Crystal, Space group, Method, Result
TiK3S3, No. 12, r²SCAN+rVV10, hole mass (at 3° from c) 3.6 m_e; hole mass (at 3° from the normal to the bc plane) 6.7 m_e
TiAgTe3, No. 11, r²SCAN+rVV10, wavelength (dip in reflectance) 410 nm; reflectance (dip in reflectance) 31 %
TiIrAl5, P4/mmm, SCAN, volume 16.0 Å³/atom
cubic potassium zinc fluoride (100)/tetragonal lanthanum oxytelluride (102) interface, -, r²SCAN+rVV10, work of separation 1.24 J/m²; shortest distance across 1.98 Å; interface dipole 0.917 eV